RbScI3 (P6_3/mmc) / a test of r2SCAN+rVV10's magnetic order (no splitting calculated) / mean AM spin splitting at the HSE06 level: 0.000 eV
MgReO3 (R3c) / a study of an altermagnet's splitting in HSE06 (with r2SCAN's k-mesh correction) (remark: from a coarse k-mesh) / mean AM spin splitting at the HSE06 level: 0.043 eV